Within GGA-PBEsol, rhombohedral Na₃RbCs₂As₂ (R3̄m) is found to have a unit-cell volume (hexagonal axes) of 928.6 Å³ and a number of formula units Z of 3.
orthorhombic MoThSi₂ (Pnma) was studied in r2SCAN+rVV10, where its unit cell volume equals 303.4 Å³ and its number of formula units Z equals 4.
Within GGA-PBE, W2RuAl5 (P4/mmm) is found to have a cell volume V (Z = 1) of 121.2 Å³.
Within PET-OMat-S (machine-learned potential), monoclinic ordered W₀.₆Mo₀.₄ (C2/m) is found to have a unit-cell volume of 160.2 Å³ and a number of atoms in the cell of 10.